First-principles data

cubic ScRhCuZn in F-43m, #216 by r2SCAN -> wavelength of the dip in R(λ) 510 nm, reflectance at the dip 40 %
orthorhombic MgZnGe in Pnma, #62 by r2SCAN -> interband ε_2 averaged over 800–2500 nm 7.5
tetragonal CsRb2TcO4 in I-42m, #121 by MACE-MPA-0 (machine-learned potential) (remark: without LO-TO splitting) -> highest optical phonon frequency at Γ 726 cm-1
rhombohedral Cu3Ni3Li2 in R-3m, #166, superlattice with 1/1 periodicity by PBEsol+DMFT -> maximum dynamically screened moment of a d shell in the paramagnetic state 0.216 Bohr magnetons, largest instantaneous d-shell magnetic moment 0.973 Bohr magnetons, mass enhancement m*/m 1.800
monoclinic ScAs3Se4Te2 in Cm, #8, constrained to the ScSb3Se4Te2 lattice by r²SCAN+D3(BJ) -> wavenumber of the lowest-lying optical phonon at the Brillouin zone centre (negative if imaginary) -73.81 cm-1
Sr2HgO2Br2 in C2/m by r2SCAN -> first-order pressure coefficient of the electronic gap 52.8 meV/GPa, theoretical V(dE_g/dV) -2.31 eV, theoretical change in the smallest direct energy gap per unit volumetric strain -3.19 eV, inverse volume compressibility 43.8 GPa
tetragonal TiTaGe in I4/mmm, #139 by rev-vdW-DF2 -> density of states N(E) averaged over approximately E_F ± 0.2 eV 0.574 states/eV per atom
monoclinic FeInZr2AsO5 in P21/c, #14 by r2SCAN -> rigidity modulus 47 GPa, Young's modulus 126 GPa
trigonal TiSe2(0001)/orthorhombic Cu2GeTe3(101) interface by r²SCAN+rVV10 -> work of interfacial separation 0.524 J m-2, shortest interatomic distance across the interface 2.42 Å, ΔΦ (TiSe2 relative to Cu2GeTe3) 0.986 eV
tetragonal Ba6Fe8S15 in I4/m, #87, (101) slab, terminated by S over BaFeS2, from the bulk band edges by r2SCAN -> surface EA 3.8 eV
monoclinic SrCdP4O12 in P21/c, #14 by r²SCAN shifted to the HSE06 gap -> static refractive index n(0) 1.61, ion-clamped dielectric constant 2.59, n(589 nm) 1.62, long-wavelength refractive-index anisotropy 0.005, birefringence at 589 nm 0.005, Abbe value 77
rock-salt YS in Fm-3m, #225, (001) slab, film 16.4 angstroms in thickness by mBEEF (remark: doubtful: it includes the strain energy of another functional's geometry) -> surface energy γ 0.5 J m-2